Computed values

CaBaAs (I4/mmm) was studied in r²SCAN+rVV10, where its reflectance at a wavelength of 450 nm equals 36 %, its reflectance at a wavelength of 550 nm equals 31 %, its reflectance at a wavelength of 633 nm equals 27 % and its reflectance at a wavelength of 650 nm equals 28 %.

Within DFT-r2SCAN, Zr<sub>3</sub>S (Cmcm) is found to have a reflectance at a wavelength of 450 nm of 53 %, a reflectance at a wavelength of 550 nm of 54 %, a reflectance at a wavelength of 633 nm of 56 % and a reflectance at a wavelength of 650 nm of 56 %.

SnRh<sub>2</sub>RuSc<sub>4</sub> (R-3m) was studied in DFT-r2SCAN, where its reflectance at a wavelength of 450 nm equals 40 %, its reflectance at a wavelength of 550 nm equals 36 %, its reflectance at a wavelength of 633 nm equals 42 % and its reflectance at a wavelength of 650 nm equals 44 %.

Within DFT-r2SCAN, AuHf<sub>3</sub>C (Pm-3m) is found to have a reflectance at a wavelength of 450 nm of 53 %, a reflectance at a wavelength of 550 nm of 45 %, a reflectance at a wavelength of 633 nm of 41 % and a reflectance at a wavelength of 650 nm of 41 %.

Within DFT-r2SCAN, La5TaN6 (C2/m) is found to have a reflectance at a wavelength of 450 nm of 26 %, a reflectance at a wavelength of 550 nm of 22 %, a reflectance at a wavelength of 633 nm of 19 % and a reflectance at a wavelength of 650 nm of 19 %.

Within DFT-r2SCAN, Sc3MgNi4 (R-3m) is found to have a reflectance at a wavelength of 450 nm of 37 %, a reflectance at a wavelength of 550 nm of 38 %, a reflectance at a wavelength of 633 nm of 48 % and a reflectance at a wavelength of 650 nm of 50 %.

InHfY<sub>2</sub>N (P4/mmm) was studied in DFT-r2SCAN, where its reflectance at a wavelength of 450 nm equals 52 %, its reflectance at a wavelength of 550 nm equals 54 %, its reflectance at a wavelength of 633 nm equals 53 % and its reflectance at a wavelength of 650 nm equals 53 %.

Within DFT-r2SCAN, Ti4TaN4 (I4/m) is found to have a reflectance at a wavelength of 450 nm of 59 %, a reflectance at a wavelength of 550 nm of 65 %, a reflectance at a wavelength of 633 nm of 68 % and a reflectance at a wavelength of 650 nm of 67 %.

Within DFT-r2SCAN, Sr2Au5Zn2 (P4/mmm) is found to have a reflectance at a wavelength of 450 nm of 71 %, a reflectance at a wavelength of 550 nm of 67 %, a reflectance at a wavelength of 633 nm of 64 % and a reflectance at a wavelength of 650 nm of 66 %.

La2Pd4AgZn3 (P-4m2) was studied in DFT-r2SCAN, where its reflectance at a wavelength of 450 nm equals 48 %, its reflectance at a wavelength of 550 nm equals 49 %, its reflectance at a wavelength of 633 nm equals 62 % and its reflectance at a wavelength of 650 nm equals 64 %.

Ni<sub>2</sub>ZrP<sub>2</sub> (P-3m1) was studied in DFT-r2SCAN, where its reflectance at a wavelength of 450 nm equals 43 %, its reflectance at a wavelength of 550 nm equals 44 %, its reflectance at a wavelength of 633 nm equals 46 % and its reflectance at a wavelength of 650 nm equals 46 %.

Pd<sub>4</sub>MgCa<sub>2</sub>Sb<sub>3</sub> (P-4m2) was studied in DFT-r2SCAN, where its reflectance at a wavelength of 450 nm equals 35 %, its reflectance at a wavelength of 550 nm equals 50 %, its reflectance at a wavelength of 633 nm equals 52 % and its reflectance at a wavelength of 650 nm equals 53 %.

Within DFT-r2SCAN, AlAuTa (I4mm) is found to have a reflectance at a wavelength of 450 nm of 51 %, a reflectance at a wavelength of 550 nm of 54 %, a reflectance at a wavelength of 633 nm of 56 % and a reflectance at a wavelength of 650 nm of 56 %.

Within DFT-r2SCAN, SnIn<sub>2</sub>Mg<sub>5</sub> (Immm) is found to have a reflectance at a wavelength of 450 nm of 81 %, a reflectance at a wavelength of 550 nm of 80 %, a reflectance at a wavelength of 633 nm of 80 % and a reflectance at a wavelength of 650 nm of 79 %.

Within DFT-r2SCAN, LuRuB2 (Pnma) is found to have a reflectance at a wavelength of 450 nm of 41 %, a reflectance at a wavelength of 550 nm of 52 %, a reflectance at a wavelength of 633 nm of 51 % and a reflectance at a wavelength of 650 nm of 51 %.

FeIr3 (Pm-3m) was studied in DFT-r2SCAN, where its reflectance at a wavelength of 450 nm equals 74 %, its reflectance at a wavelength of 550 nm equals 76 %, its reflectance at a wavelength of 633 nm equals 75 % and its reflectance at a wavelength of 650 nm equals 75 %.